Calculations on Li6Ba4TaNbN8 (No. 5) with r2SCAN yield a calculated VBM–CBM gap of 2.82 eV.

With HSE06, we obtain for KLiMgO2 (No. 12) a calculated VBM–CBM gap of 5.13 eV.